Computed values

the sodium plutonium hafnium selenide Na3Pu2HfSe6 (C2/m) was studied in r²SCAN+rVV10, where its orbital-resolved DOS at E_F for Pu 6d (eV⁻¹ per Pu atom) equals 0.26, its orbital-resolved DOS at E_F for Pu 5f (eV⁻¹ per Pu atom) equals 2.30, its orbital-resolved DOS at E_F for Hf 5d (eV⁻¹ per Hf atom) equals 0.74 and its orbital-resolved DOS at E_F for Se 4p (eV⁻¹ per Se atom) equals 0.040.
ordered LaGa0.5Al0.5O3 (C2/m) (T/K = 300) was studied in DFT (r2SCAN), where its median free path ℓ of the phonons that carry heat equals 9.9 nm, its median v_g of heat-carrying phonons equals 3.2 km s⁻¹ and its median phonon lifetime (heat-carrying modes) equals 3.8 ps.
Within r²SCAN+rVV10, C13H21NO3 (P21) is found to have a stiffness matrix element C44 of 6.3 GPa, a stiffness matrix element C55 of 5.0 GPa, a stiffness matrix element C66 of 7.3 GPa, a stiffness matrix element C15 of 0.2 GPa, a stiffness matrix element C25 of 3.2 GPa and a stiffness matrix element C35 of -1.0 GPa.
the francium chromium fluoride FrCrF6 (R-3m) (FM spin arrangement) was studied in DFT (PBEsol), where its magnetic moment per atom equals 0.1 μ_B/atom.
Within DFT (r2SCAN), La2BC2 (C2/m) is found to have a formation enthalpy of -0.4 eV per atom.
the europium chloride EuCl4 (C2/m) was studied in r²SCAN+rVV10, where its magnetic moment per atom equals 1.2 μ_B/atom.
Within hybrid DFT (HSE06), the (In_{Ga}–O_{i}) defect complex in beta-Ga2O3 (C2/m) is found to have a (0/+1) donor level above the valence band of 1.46 eV, a (0/+1) donor level below the conduction band of 2.73 eV, a (-2/0) transition level above the valence band of 3.07 eV and a (-2/0) transition level below the conduction band of 1.11 eV.
the potassium sodium phosphide KNa2P (R3m) was studied in HLE16 (remark: doubtful), where its directional harmonic mean hole mass ⟨1/m_h*⟩⁻¹ equals 0.977 m₀.
the lutetium gold oxide LuAuO2 (P63/mmc) was studied in DFT (r2SCAN), where its lowest zone-centre optic mode frequency (negative when imaginary) equals 21.52 cm^-1, its average high-frequency dielectric constant equals 5.443 and its isotropically averaged refractive index n(λ → ∞) equals 2.333.
Within DFT (PBEsol), BaAlGaTe4 (P-42m) is found to have an average electron effective mass of 0.24 m₀.
Within rVV10, I_{Se} (site 3 of 7) in ordered NbWSe3.5Te0.5 (P1) (1 out of 14) is found to have a substitutional energy of 0.1 eV.
Within TM, Si3CO8 (C2) is found to have a directional harmonic mean hole mass ⟨1/m_h*⟩⁻¹ of 2.087 m₀ and an energy relative to the composition-weighted average of SiO2 and CO2 in their P41212 forms of 26.57 meV per atom.
TiNbCAs (P63mc) was studied in DFT (r2SCAN), where its cell volume per atom equals 14 Å³/atom.
P63/mmc BN(0001) on Pnma YCuS2(100) was studied in r²SCAN+rVV10 with HSE06 band edges, where its valence band offset E_v(BN) − E_v(YCuS2) equals -0.584 eV and its conduction band offset E_c(BN) − E_c(YCuS2) equals 2.28 eV.
Within r²SCAN+rVV10, the cadmium antimonide CdSb2 (I4122) is found to have a phonon free energy F_ph(50 K) of 17 meV per atom, a phonon free energy F_ph(100 K) of 9 meV per atom, a phonon free energy F_ph(200 K) of -22 meV per atom, a phonon free energy F_ph(298 K) of -65 meV per atom, a phonon free energy F_ph(600 K) of -241 meV per atom and a phonon free energy F_ph(1000 K) of -534 meV per atom.
RbAgPbCl6 (P312) was studied in r²SCAN+rVV10, where its E(VB) − E(VB−1) equals 0.00 eV.
SmCuSi (P63/mmc) was studied in DFT (PBEsol), where its formation enthalpy equals -0.5 eV per atom.
Within DFT (r2SCAN), intermetallic SrPdCu (Pnma) is found to have a mass per unit volume of 6.74 g/cc, an E_hull (compound itself excluded from the hull) of 66 meV per atom, an energy of cohesion of 3.60 eV per atom and an electronic density of states at the Fermi level N(E_F) of 0.35 per eV per atom.
ordered Y3AsTe0.5Se1.5 (C2/m) was studied in r²SCAN+rVV10, where its band center ε_5s − E_F of occupied Te states equals -12.96 eV, its 5p orbital population per Te atom (occupied states) equals 4.5, its band center ε_5p − E_F of occupied Te states equals -4.55 eV, its 4p orbital population per Se atom (occupied states) equals 4.6 and its band center ε_4p − E_F of occupied Se states equals -5.09 eV.
the calcium yttrium iridium germanide CaYIr2Ge4 (Immm) was studied in DFT (r2SCAN), where its interband part of Im ε(ω) at a photon energy of 3 eV equals 11 and its interband part of Im ε(ω) at a photon energy of 5 eV equals 9.9.
Within r²SCAN+U, the strontium bismuth copper oxide SrBi4Cu3O12 (Im-3) is found to have a magnetic moment per atom of 0.0 μ_B/atom.
Within DFT (r2SCAN), ordered Ta0.5Nb0.5Ni2Ir (Amm2) is found to have a Drude plasma energy ħΩ_p of 2.18 eV, a √⟨v_F²⟩ of 2.74 ×10⁵ m/s, a ρ·λ of 34.7 ×10⁻¹⁶ Ω m², a minimum plasma frequency of 1.59 eV, a max. plasma freq. of 2.51 eV and a best-axis ρλ of 27.7 ×10⁻¹⁶ Ω m².
Within rev-vdW-DF2, Ca5As7P (Cm) (remark: doubtful: it includes the strain energy of another functional's geometry) is found to have a formation enthalpy of -0.9 eV per atom.
Within r²SCAN with spin–orbit coupling, intermetallic MnAg4Au5 (P4/mmm) is found to have a magnetocrystalline anisotropy constant of -2.06 MJ/m³ and a magnetocrystalline anisotropy energy of -2.2 meV per magnetic atom.
Mo_Ti at the TiSi(101)/Si(001) interface (0.84·10¹⁴ at./cm²) was studied in DFT (r2SCAN) (remark: an idealized interface; this method failed its lab check), where its segregation energy from bulk TiSi equals -0.14 eV and its change in the conduction-band Schottky barrier with dopant segregation (doped − undoped) equals -0.04 eV.
Within vdW-DF3-opt1, K2Ca2PAs (P4mm) is found to have a calculated energy gap of 1.6 eV.
Within r²SCAN+rVV10 shifted to the HSE06 gap, C13H12Cl2FeN3O3 (P-1) is found to have a static refractive index n(0) of 1.77, an ε_∞ of 3.15, a n at 589 nm of 1.82, a birefringence Δn at long wavelengths of 0.298, a birefringence Δn at 589 nm of 0.323 and a constringence of 23.
Within DFT (r2SCAN), intermetallic Zr4Au3 (I4/mmm) is found to have a Drude plasma energy ħΩ_p of 3.71 eV, a √⟨v_F²⟩ of 5.02 ×10⁵ m/s, a ρ·λ of 18.3 ×10⁻¹⁶ Ω m², a minimum plasma frequency of 3.00 eV, a max. plasma freq. of 4.01 eV and a best-axis ρλ of 15.4 ×10⁻¹⁶ Ω m².
C12H8CuN4O2 (P-1) was studied in hybrid DFT (HSE06), where its calculated energy gap equals 3.3 eV.
intermetallic MgCuAg2 (I-4m2) was studied in DFT (r2SCAN), where its ⟨V_Bader⟩(Mg) equals 5.8 Å3, its ⟨V_Bader⟩(Cu) equals 16.4 Å3 and its ⟨V_Bader⟩(Ag) equals 20.8 Å3.
Within DFT (r2SCAN), the gadolinium tantalum oxide GdTa7O19 (P-6c2) is found to have a cell volume per atom of 12 Å³/atom.
Within DFT (r2SCAN), a single Ca ↔ Sn site swap in intermetallic CaRhSn2 (Cmcm) (charge: 0) is found to have an energy cost of swapping two nearby atoms of 2.12 eV.